Calculated properties

## TaSnSe$_{2}$ (space group #187), [1-100] axis strained uniaxially by -2.25%
rev-vdW-DF2 results
remark: without LO-TO splitting
top zone-centre optical mode: 278 cm⁻¹

## CaRh$_{2}$GaGe (space group #107)
PBEsol results
remark: without LO-TO splitting
top zone-centre optical mode: 272 cm⁻¹

## Pb$_{3}$SnS$_{4}$ (space group #166)
r2SCAN results
remark: without LO-TO splitting
top zone-centre optical mode: 237 cm⁻¹

## Pd$_{2}$CuSn (space group #225), lattice fixed to that of Ni$_{2}$CuSn
LDA results
remark: without LO-TO splitting
top zone-centre optical mode: 270 cm⁻¹

## Mg$_{5}$MnSb$_{4}$ (space group #156)
r2SCAN+rVV10 results
remark: without LO-TO splitting
top zone-centre optical mode: 258 cm⁻¹

## Ba$_{2}$NiAl (space group #160)
MACE-MPA-0 (machine-learned potential) results
remark: without LO-TO splitting
top zone-centre optical mode: 214 cm⁻¹

## C$_{7}$H$_{4}$F$_{2}$Se (space group #11)
r2SCAN+D3(BJ) results
remark: without LO-TO splitting
top zone-centre optical mode: 3190 cm⁻¹

## In$_{4}$TeSe$_{2}$S (space group #8), (100) in-plane biaxial strain of -1.5%
rVV10 results
remark: without LO-TO splitting
top zone-centre optical mode: 253 cm⁻¹